Calculated properties

Q: What does r²SCAN with the gap of HSE06, with independent particles give for Cu2ZnIn2S5 in C2221?
A: The n<sub>max</sub> at 1310 nm is 2.70.